Simulation summary

Compound & Symmetry & System & Theory & Result \\
\hline
orthorhombic Zr3TlS (zirconium thallium sulfide) & Cmcm & - & r2SCAN meta-GGA & real part of the dielectric function at 633 nm 1.4; imaginary part of the relative permittivity at 633 nm 19 \\
hexagonal Y10IrAl3 intermetallic & P63/mmc & 193Ir Mössbauer resonance & r2SCAN meta-GGA & Ir isomer shift δ (vs. Ir metal) 2.87 mm/s \\
Sc2NbNi9 & P4/mmm & - & r2SCAN meta-GGA & volume-normalized absorption cross section of a small nanosphere in water (400–700 nm) 8.4 μm²/μm³; volume-normalized absorption cross section of a small nanosphere in water (700–1350 nm) 2.0 μm²/μm³ \\
orthorhombic Sr5LaMg6 intermetallic & Immm & - & r2SCAN meta-GGA & C11 47.2 GPa; C12 17.7 GPa; C13 2.7 GPa; C22 32.3 GPa; C23 17.0 GPa; C33 46.8 GPa \\